DFT results

- tetragonal ScTi$_5$W$_2$Zn$_4$ in I4/mmm, no. 139: r2SCAN+D3(BJ)-ATM (remark: another spin order may be lower) magnetic moment per formula unit 1.21 μB
- cubic Y$_2$AgGa in Fm-3m, no. 225: DFT-r2SCAN magnetic moment per formula unit 0.00 μB
- triclinic CeScCdH$_7$ in P-1, no. 2: r2SCAN+rVV10 (remark: the magnetic order is undecided) magnetic moment per formula unit 1.0 μB
- tetragonal VCo$_2$Ge in I4/mmm, no. 139: DFT-HSE06 (remark: another spin order may be lower) magnetic moment per formula unit 3.0 μB
- triclinic Y$_4$TiNi$_3$O$_{12}$ in P-1, no. 2: DFT-PBE (remark: another spin order may be lower) magnetic moment per formula unit 3.98 μB
- monoclinic Ba$_2$CeZrO$_6$ in C2/m, no. 12: r2SCAN+U magnetic moment per formula unit 0.00 μB
- tetragonal Pb$_2$BiVO$_6$ in P4/mmm, no. 123: DFT-HSE06 (remark: not the ground state) magnetic moment per formula unit 1.02 μB
- Na3CoO4 in I-42m: DFT-r2SCAN magnetic moment per formula unit 0.00 μB
- FeGaF₆ in P2₁/c: DFT-r2SCAN magnetic moment per formula unit 0.00 μB
- cubic LiNi$_4$Sb$_{12}$ in Im-3, no. 204: DFT-r2SCAN magnetic moment per formula unit 0.00 μB
- BiCu3Ni4O12 in Im-3: DFT-r2SCAN magnetic moment per formula unit 4.0 μB
- monoclinic Ag$_2$MgSiS$_4$ in Pc, no. 7: DFT-HSE06 magnetic moment per formula unit 0.00 μB
- trigonal LiMgInF$_6$ in P321, no. 150: DFT-r2SCAN magnetic moment per formula unit 0.00 μB
- cubic Ru$_2$FeV in Fm-3m, no. 225: DFT (LDA) magnetic moment per formula unit 3.83 μB
- tetragonal Co$_2$PtS$_3$ in P-4m2, no. 115: r2SCAN+rVV10 magnetic moment per formula unit 0.00 μB
- trigonal Fe$_7$GaAl$_4$ in P-3m1, no. 164: DFT-r2SCAN magnetic moment per formula unit 16.69 μB
- Ti2O3(C2O4) in P-1: r2SCAN+D4 magnetic moment per formula unit 0.00 μB
- cubic Mn$_2$FeSi in F-43m, no. 216: HISS (remark: not the ground state; doubtful: the cell isn't fully relaxed) magnetic moment per formula unit 11.00 μB
- MoRe2Se4 in P-1: r2SCAN+rVV10 magnetic moment per formula unit 0.00 μB
- Na2CaNpCl8 in P2/m: r2SCAN+U magnetic moment per formula unit 3.0 μB
- tetragonal Au$_2$In$_3$Sn in P-4m2, no. 115: DFT-r2SCAN magnetic moment per formula unit 0.00 μB
- tetragonal NaTaO$_3$ in P4/mbm, no. 127: r2SCAN+rVV10 magnetic moment per formula unit 0.00 μB
- NdAg₂Ge₂ in I4/mmm: DFT-r2SCAN (remark: 4f moments left out) magnetic moment per formula unit 0.00 μB
- monoclinic HgBO$_2$ in C2/c, no. 15: r2SCAN+rVV10 magnetic moment per formula unit 0.00 μB